{"formula": "orthorhombic Ta2Ru3Co3", "sg": "Pmm2", "case": "Fe replacing Co (Fe(Co)) (site 1 of 2), 1 in 12", "xc": "DFT (PBEsol)", "density of states within about 0.4 eV of the Fermi energy [states/eV per atom]": 1.125, "spin polarization ratio near the Fermi energy [%]": -3.90, "total magnetic moment per cell [μB]": 2.214, "maximum site-projected spin moment [μB]": 1.593}
{"formula": "orthorhombic Mg2GaSbN4", "sg": "Pmn21", "xc": "DFT (r2SCAN)", "powder SHG coefficient [pm/V]": 1.32, "d_max for E(2ω) ∥ E(ω) [pm/V]": 2.35, "Miller's delta [pm/V]": 0.019}
{"formula": "monoclinic Ba8Ge19WSi12O72", "sg": "Pm", "xc": "hybrid DFT (HSE06)", "bandgap calculated with spin–orbit coupling (SOC) [eV]": 2.38}
{"formula": "La2AuGaTe5", "sg": "Cmc21", "xc": "r²SCAN+rVV10", "VBM-referenced center of mass of the occupied Ga 4s partial DOS [eV]": -6.84, "number of electrons in occupied 4p states per Ga atom": 1.9, "number of electrons in occupied 5s states per Te atom": 1.7, "VBM-referenced center of mass of the occupied Te 5s partial DOS [eV]": -11.10, "number of electrons in occupied 5p states per Te atom": 4.4, "VBM-referenced center of mass of the occupied Te 5p partial DOS [eV]": -2.49}
{"formula": "monoclinic Mn3OF5", "sg": "C2/m", "xc": "r²SCAN+U", "crystallographic density D_x [g cm⁻³]": 4.08, "energy relative to competing phases [meV atom⁻¹]": 21}
{"formula": "triclinic Co2PuI8", "sg": "P-1", "xc": "r²SCAN+U+rVV10", "formation energy from the elements [eV atom⁻¹]": -0.59}
{"formula": "CaCrO4", "sg": "I41/amd", "case": "F on O's site", "xc": "r²SCAN with HSE06 band edges", "FWHM at 300 K of the luminescence from hole capture by a centre of charge 0 [eV]": 0.65}
{"formula": "CrMnNi2", "sg": "I4/mmm", "xc": "DFT (r2SCAN)", "theoretical band-gap energy [eV]": 0.00}
{"formula": "K2Au2TiSe4", "sg": "C222", "xc": "hybrid DFT (HSE06)", "V/N [A^3/atom]": 27.5}
{"formula": "trigonal CaMn8S16", "sg": "P-3m1", "case": "at 300 K", "xc": "r²SCAN+rVV10", "median group velocity of heat-carrying phonons along the direction of lowest thermal conductivity [km/s]": 1.8, "median heat-carrier lifetime in the least thermally conductive direction [ps]": 25}
{"formula": "orthorhombic Sr23Sn4VO32", "sg": "Cmmm", "xc": "r²SCANh", "theoretical band-gap energy [eV]": 1.68}
{"formula": "Ba2SrZn", "case": "slab model of the (110) surface, about 8 Å thick, with Ca for the outermost Ba", "xc": "optB88-vdW", "electron work function [eV]": 1.61}
{"formula": "triclinic C12H14N2NiO8", "sg": "P-1", "xc": "r²SCAN+rVV10", "energy above the convex hull [meV atom⁻¹]": 133, "cohesive energy per atom [eV atom⁻¹]": 4.96, "crystallographic density D_x [g cm⁻³]": 1.89}
{"formula": "glassy WPdCo (atomic ratio W:Pd:Co = 70:18:12)", "xc": "DFT (r2SCAN)", "remark": "a learned potential made the glass", "dens. [g cm⁻³]": 16.647, "average CN": 12.48, "average bond length [angstrom]": 2.808, "energy of formation [eV atom⁻¹]": 0.352}
{"formula": "monoclinic Sr3Ga2Ge4", "sg": "C2/m", "xc": "DFT (r2SCAN)", "ρλ figure of merit along the worst transport axis [×10⁻¹⁶ Ω m²]": 36.8}
{"formula": "Mg4MnS5", "sg": "C2/m", "xc": "DFT (r2SCAN)", "shear elastic modulus [GPa]": 55.0, "Young modulus [GPa]": 135, "Poisson's ratio σ": 0.22, "crystallographic density D_x [g cm⁻³]": 2.95, "bulk modulus [GPa]": 80.7, "Ranganathan–Ostoja-Starzewski anisotropy index": 0.01}